Computed values

BaCu₂O₁₀PtSr₂Y₂ (Cm) by r2SCAN => ∂E_g/∂p -0.1 meV/GPa, calculated dE_g/d ln V 0.01 eV, calculated logarithmic volume derivative of the minimum direct bandgap 0.60 eV, volume dependence of the magnetic moment, ∂ln m/∂ln V 0.05, bulk modulus (K) 110 GPa
KZrVF7 (Pnna) by r²SCAN+U => ∂E_g/∂p -42.2 meV/GPa, calculated dE_g/d ln V 1.66 eV, calculated logarithmic volume derivative of the minimum direct bandgap 1.69 eV, volume dependence of the magnetic moment, ∂ln m/∂ln V 0.00, bulk modulus (K) 39.3 GPa
BeNaSb (P6₃/mmc) by r2SCAN => ∂E_g/∂p 1.7 meV/GPa, calculated dE_g/d ln V -0.05 eV, calculated logarithmic volume derivative of the minimum direct bandgap -0.10 eV, bulk modulus (K) 30.5 GPa
O₅SZn₂ (C2/m) by r2SCAN => ∂E_g/∂p 6.4 meV/GPa, calculated dE_g/d ln V -0.32 eV, calculated logarithmic volume derivative of the minimum direct bandgap -1.42 eV, bulk modulus (K) 49.2 GPa